Simulation summary

Sr2BiFeO6 (P21/c, no. 14) by r2SCAN+U -> C11 240 GPa, C12 98.9 GPa, C13 110 GPa, C22 232 GPa, C23 92.5 GPa, C33 240 GPa